First-principles data

Formula  Space group  observed  Theory  Result
Pb2Ir2O7  Fd-3m  -  r²SCAN shifted to the HSE06 gap  n∞ 5.27; optical permittivity ε_opt 27.8; RI at 589 nm 1.14; photon energy at which the direct absorption coefficient reaches 1 μm⁻¹ 0.79 eV; calculated blueshift of the absorption onset from the bandgap 0.28 eV; photon energy at which the direct absorption coefficient reaches 10 μm⁻¹ 0.86 eV
C₁₄H₉Cu₂N₅S₂  P2₁, no. 4  -  r²SCAN+rVV10 shifted to the HSE06 gap  n∞ 2.04; optical permittivity ε_opt 4.15; RI at 589 nm 2.15; long-wavelength Δn 0.399; refractive-index anisotropy at 589 nm 0.460; photon energy at which the direct absorption coefficient reaches 1 μm⁻¹ 2.59 eV
NiN₂S₂  C2/m, no. 12  -  r²SCAN+rVV10 shifted to the HSE06 gap  n∞ 3.19; optical permittivity ε_opt 10.2; RI at 589 nm 3.16; long-wavelength Δn 1.134; refractive-index anisotropy at 589 nm 0.644; photon energy at which the direct absorption coefficient reaches 1 μm⁻¹ 1.56 eV
CsRb₂Ge₂Cl₇  C2/m, no. 12  -  r²SCAN+rVV10 shifted to the HSE06 gap  n∞ 1.97; optical permittivity ε_opt 3.88; RI at 589 nm 2.14; long-wavelength Δn 0.065; refractive-index anisotropy at 589 nm 0.184; photon energy at which the direct absorption coefficient reaches 1 μm⁻¹ 2.39 eV
CsNaThBr6  P-31c  -  r²SCAN+rVV10 shifted to the HSE06 gap  n∞ 1.68; optical permittivity ε_opt 2.82; RI at 589 nm 1.71; long-wavelength Δn 0.001; refractive-index anisotropy at 589 nm 0.001; Abbe number (νd) 34
ZnInGaO₄  Cmcm, no. 63  ZnInGaO4 (phase not stated): electronic permittivity 3.6  r²SCAN shifted to the HSE06 gap  n∞ 1.92; optical permittivity ε_opt 3.70; RI at 589 nm 1.97; long-wavelength Δn 0.044; refractive-index anisotropy at 589 nm 0.032; Abbe number (νd) 21
MgAlF5·2H2O  Imma  -  r²SCAN shifted to the HSE06 gap  n∞ 1.39; optical permittivity ε_opt 1.92; RI at 589 nm 1.39; long-wavelength Δn 0.036; refractive-index anisotropy at 589 nm 0.036; Abbe number (νd) 120
LaMg₃P₃  R3̄, no. 148  -  r²SCAN shifted to the HSE06 gap  n∞ 2.83; optical permittivity ε_opt 7.98; RI at 589 nm 3.32; long-wavelength Δn 0.113; refractive-index anisotropy at 589 nm 0.297; photon energy at which the direct absorption coefficient reaches 1 μm⁻¹ 2.31 eV